formula  space group  theory  result
cubic Ti4Rh4As3P  P-43m, No. 215  PET-OMAD-S (machine-learned potential)  volume of the unit cell (12 atoms) 194.9 Å³
monoclinic Ti2Pd4Zn3  C2/m, No. 12  r²SCAN  volume of the unit cell (Z = 2) 261.4 Å³
trigonal HfTi2C2N  P-3m1, No. 164  r²SCAN  volume of the unit cell (6 atoms) 64.21 Å³
orthorhombic Ag2CdGeSeTe3  Ama2, No. 40  r²SCAN  volume of the unit cell (Z = 4) 984.4 Å³
tetragonal KTlCl4  I41/a, No. 88  PBEsol  volume of the unit cell (Z = 4) 715.4 Å³; volume per atom 29.81 Å³
rhombohedral TiMoRuCo3  R3m, No. 160  MACE-MPA-0 (machine-learned potential)  volume of the unit cell (hexagonal axes, 18 atoms) 233.0 Å³
cubic K2WTlF6  Fm-3m, No. 225  PET-MAD-S 1.6 (machine-learned potential)  volume of the unit cell 791.9 Å³; number of atoms in the cell 40; volume per atom 19.80 Å³
Rb2CdCl2Br2  I4/mmm  MS1  volume of the unit cell 484.0 Å³; number of formula units Z 2